Simulation summary

[HSE06 + spin-orbit coupling] HgBeTe2 [I-42d, tetragonal]: undoped conductivity over relaxation time (900 K) = 0.00035 ×10¹⁸ per Ω m s
[r2SCAN meta-GGA] NbPd4Au [C2/m, monoclinic]: elastic constant (C46) = -28.8 GPa
[r2SCAN meta-GGA] Ba3Al2Ge4 [C2/m, monoclinic]: field gradient Vzz (Al) = 0.89 ×10²¹ V/m², field gradient's asymmetry (Al) = 0.48, quadrupole coupling size (Al) = 3.16 MHz, highest NQR line (Al) = 0.910 MHz
[r²SCAN with HSE06 band edges] pyrite-type GeN2 [Pa-3], Si on N's site: emission width at 300 K (electron capture at charge 0) = 0.40 eV